DFT results

r2SCAN run on NaTlSe2 (space group #166) finished: average volume per atom = 25.4 Å³ per atom
PBEsol run on ordered Sn0.25Si0.75 (space group #156) finished: compression modulus = 74 GPa
HSE06@PBE run on Ca3AsCl3 (space group Pm-3m) finished: theoretical minimum direct energy gap = 2.832 eV
r2SCAN+rVV10 run on MoO3·H2O (space group P1) finished: formation energy per atom = -1.64 eV per atom; vs experimental value: H2MoO4 (P-1): formation enthalpy -1046 kJ/mol (white form)
MACE-MPA-0+D3(BJ) (machine-learned potential) run on AlSe (aluminum monoselenide) (space group #12), freestanding sheet, 4 ML finished: cleavage energy = 0.29 J/m2
AM05 run on potassium zinc fluoride fluoroperovskite, -0.8% axial strain in the [001] direction finished: theoretical minimum direct energy gap = 5.176 eV
a learned potential, quasi-harmonic to first order, on a structure that the potential relaxed and DFT didn't run on Li5Pd6P6 (space group #229) finished: mean linear thermal expansivity at 300 K calculated with a machine-learned force field (MLFF) = 15.9 ppm/°C, mean linear thermal expansion coefficient from 300 to 1000 K predicted by a machine-learning potential = 17.2 ppm/°C, Grüneisen γ (300 K, ML potential) = 1.34, (∂P/∂T)_V at 300 K from a machine-learned interatomic potential = 3.34 MPa/K, αa(300 K) from a machine-learned interatomic potential = 15.9 ppm/°C, b-axis CTE at 300 K (ML potential) = 15.9 ppm/°C
PBEsol run on Ge2Si (space group #141) (remark: without LO-TO splitting) finished: maximum zone-center phonon frequency (no LO-TO splitting) = 400 cm-1
LDA run on fluorite-type lanthanum dihydride (space group #225) finished: density of electronic states g(E) within roughly 0.2 eV on either side of the Fermi level = 0.312 states/eV per atom, mean Fermi velocity ⟨vF⟩ = 5.156 10⁵ m/s
PBEsol run on wurtzite AgBr (space group P63mc) finished: compression modulus = 37 GPa; vs experimental value: AgBr (Fm-3m): bulk modulus 40.7 GPa (298 K, adiabatic)
r2SCAN+rVV10 run on CsS2 (space group #1) finished: formation energy per atom = -0.85 eV per atom
HSE06 run on SiAs2S5 (space group #5) finished: theoretical minimum direct band gap = 3.55 eV
r2SCAN+rVV10 run on KOH·5H2O (space group #35) finished: average volume per atom = 7.3 Å³ per atom
PBE run on DyAu2Ga (space group #14) (remark: 4f moments left out) finished: magnetization M = 0.00 μB/atom
r2SCAN run on Cr2Ru2C (space group #164) finished: modulus of elasticity in shear = 145 GPa, E = 361 GPa
HSE06 run on α-tin monosulfide finished: theoretical VBM–CBM gap = 1.36 eV; vs experimental value: band gap 1.1 eV (herzenbergite, indirect)
GW (G0W0 from PBE) run on AlBN2 (space group P-4m2), +4.5% biaxial strain in the (001) plane finished: theoretical VBM–CBM gap = 4.07 eV
r2SCAN run on Th3Ir2CuGa3 (space group P-62m) finished: modulus of elasticity in shear = 53 GPa, E = 139 GPa
r2SCAN+U run on Li4V5O8(AsO4)3 (space group #6) finished: crystal density = 3.54 g/cm^3, formation energy with respect to competing phases = 31 meV/atom
PBE force theorem run on Hf2MnFe3 (space group #194), transition: Curie finished: Curie-Weiss temperature ΘCW from force-theorem exchange parameters = 958 K, magnon bandwidth W (force theorem) = 489 meV, spin-wave stiffness constant (magnetic force theorem) = 291 meV Å²
r2SCAN run on Mg13Ni4Sn (space group #71) finished: formation energy per atom = -0.08 eV per atom
HSE06 run on CsTl2F3 (space group #164) finished: magnetization M = 0.00 μB/atom
r2SCAN run on Ta3Ni4 (space group #139) finished: formation energy per atom = -0.27 eV per atom
HSE06 run on RbLi3GeO4 (space group #2) finished: theoretical minimum direct band gap = 5.53 eV